{"formula": "In3N2P", "sg": "No. 157", "xc": "PET-OMat-S (machine-learned potential)", "volume of the unit cell [Å³]": 230.0, "number of formula units Z": 2}
{"formula": "CdMg3SeTe3", "sg": "No. 25", "xc": "PBEsol", "volume of the unit cell (8 atoms) [Å³]": 254.5, "volume per atom [Å³]": 31.81}
{"formula": "O2-type lithium cobalt oxide", "xc": "r²SCAN+rVV10", "volume of the unit cell [Å³]": 63.44, "number of formula units Z": 2, "volume per atom [Å³]": 7.930}
{"formula": "CaAl2SnO6", "sg": "No. 164", "xc": "HSE06+D3", "volume of the unit cell [Å³]": 111.6, "number of atoms in the cell": 10, "volume per atom [Å³]": 11.16}
{"formula": "YMgZn", "sg": "No. 194", "xc": "r²SCAN", "volume of the unit cell [Å³]": 133.6, "number of atoms in the cell": 6}
{"formula": "Ni3Ga2Te2", "sg": "No. 166", "xc": "r²SCAN", "volume of the unit cell (hexagonal axes, 21 atoms) [Å³]": 370.4}
{"formula": "Li2SrAs2", "sg": "No. 11", "xc": "r²SCAN+rVV10", "volume of the unit cell [Å³]": 405.0, "number of formula units Z": 4}
{"formula": "W2SO9", "sg": "No. 65", "xc": "PBE", "volume of the unit cell [Å³]": 321.7, "number of formula units Z": 2}
{"formula": "Tl2AgRhH6", "sg": "No. 164", "xc": "WC", "volume of the unit cell [Å³]": 132.5, "number of atoms in the cell": 10}
{"formula": "SrIrO4", "sg": "No. 15", "xc": "MACE-MPA-0 (machine-learned potential)", "volume of the unit cell [Å³]": 369.0, "number of atoms in the cell": 24, "volume per atom [Å³]": 15.37}
{"formula": "IrGe", "sg": "No. 62", "xc": "HSE06", "volume of the unit cell (Z = 4) [Å³]": 123.5}
{"formula": "wurtzite GaN", "sg": "P63mc", "xc": "MACE-MPA-0 (a learned potential that was trained on PBE), at its own relaxed structure and not DFT's", "volume of the unit cell [Å³]": 46.72, "number of atoms in the cell": 4}
{"formula": "Ga7P2As5", "sg": "No. 160", "xc": "GFN1-xTB (tight binding)", "volume of the unit cell (hexagonal axes) [Å³]": 988.4, "number of formula units Z": 3, "volume per atom [Å³]": 23.53}
{"formula": "BaMoWO6", "sg": "No. 149", "xc": "r²SCAN", "volume of the unit cell [Å³]": 139.4, "number of atoms in the cell": 9}
{"formula": "YAuO2", "sg": "No. 194", "xc": "PBEsol", "volume of the unit cell [Å³]": 129.3, "number of formula units Z": 2}
{"formula": "SrPbNiWO6", "sg": "F-43m", "xc": "r²SCAN", "volume of the unit cell (Z = 4) [Å³]": 497.1, "volume per atom [Å³]": 12.43}
{"formula": "dititanium nitride", "sg": "No. 162", "xc": "r²SCAN+D3(BJ)", "volume of the unit cell [Å³]": 107.9, "number of formula units Z": 3, "volume per atom [Å³]": 11.99}
{"formula": "HfRhPdAg", "sg": "No. 47", "xc": "HSE06", "volume of the unit cell (4 atoms) [Å³]": 64.29}
{"formula": "TaVSe5", "sg": "No. 107", "xc": "PBE", "volume of the unit cell (Z = 2) [Å³]": 530.6}
{"formula": "CrAl", "sg": "No. 74", "xc": "PBEsol", "volume of the unit cell [Å³]": 102.8, "number of formula units Z": 4, "volume per atom [Å³]": 12.85}
{"formula": "MoReS4", "sg": "No. 51", "xc": "optB88-vdW", "volume of the unit cell (Z = 2) [Å³]": 218.8}
{"formula": "Sc4InN5", "sg": "No. 71", "xc": "PET-OMat-S (machine-learned potential)", "volume of the unit cell [Å³]": 236.5, "number of formula units Z": 2, "volume per atom [Å³]": 11.83}
{"formula": "Zn3Bi", "sg": "No. 139", "xc": "PET-OMat-S (machine-learned potential)", "volume of the unit cell [Å³]": 167.4, "number of formula units Z": 2}
{"formula": "silica", "sg": "No. 122", "xc": "PBEsol", "volume of the unit cell (12 atoms) [Å³]": 182.2}